crystal; symmetry; theory; volume of the unit cell [Å³]; number of formula units Z
BaSrTi2N4; I-4; r2SCAN+D3(BJ)-ATM; 258.7; 2